{"formula": "Ca₂PrRh", "sg": "Pnma", "xc": "DFT-r2SCAN", "photon-energy span of the hyperbolic band [eV]": 0.00, "CIE 1976 a,b chroma": 1, "L*": 78, "CIELAB a*": 1, "colour coordinate b*": 1, "smallest principal plasma frequency ħω_p [eV]": 1.45}